Simulation summary

Compound; Symmetry; Method; Distance to the next valence band of its spin [eV]
monoclinic RbK2VF6; P21/c; r2SCAN+U; 0.00